Formula, Symmetry, Theory, Cell volume (12 atoms) [Å³]
In2 Ni1, Fm3̄m, r2SCAN+rVV10, 231.0